{"formula": "MgAu2F8", "sg": "P21/c", "xc": "r2SCAN meta-GGA", "heat capacity at constant volume (50 K) [J/(mol K)]": 58, "heat capacity at constant volume (100 K) [J/(mol K)]": 119, "heat capacity at constant volume (200 K) [J/(mol K)]": 190, "heat capacity at constant volume (298 K) [J/(mol K)]": 226, "heat capacity at constant volume (600 K) [J/(mol K)]": 260, "heat capacity at constant volume (1000 K) [J/(mol K)]": 268}
{"formula": "magnesium tantalum nitride (MgTaN2)", "sg": "I4_1/amd, tetragonal", "xc": "r2SCAN meta-GGA", "heat capacity at constant volume (50 K) [J/(mol K)]": 10.4, "heat capacity at constant volume (100 K) [J/(mol K)]": 25.6, "heat capacity at constant volume (200 K) [J/(mol K)]": 54.8, "heat capacity at constant volume (298 K) [J/(mol K)]": 73.2, "heat capacity at constant volume (600 K) [J/(mol K)]": 91.6, "heat capacity at constant volume (1000 K) [J/(mol K)]": 96.8}
{"formula": "gallium vanadium oxide (GaV2O5)", "sg": "C2/c, monoclinic", "xc": "r²SCAN+U", "heat capacity at constant volume (50 K) [J/(mol K)]": 18.4, "heat capacity at constant volume (100 K) [J/(mol K)]": 56.8, "heat capacity at constant volume (200 K) [J/(mol K)]": 116.0, "heat capacity at constant volume (298 K) [J/(mol K)]": 148.0, "heat capacity at constant volume (600 K) [J/(mol K)]": 182.4, "heat capacity at constant volume (1000 K) [J/(mol K)]": 192.8}
{"formula": "silver iridium chloride (AgIrCl6)", "sg": "C2, monoclinic", "xc": "r²SCAN+rVV10", "heat capacity at constant volume (50 K) [J/(mol K)]": 62.4, "heat capacity at constant volume (100 K) [J/(mol K)]": 120.0, "heat capacity at constant volume (200 K) [J/(mol K)]": 170.4, "heat capacity at constant volume (298 K) [J/(mol K)]": 184.8, "heat capacity at constant volume (600 K) [J/(mol K)]": 196.0, "heat capacity at constant volume (1000 K) [J/(mol K)]": 198.4}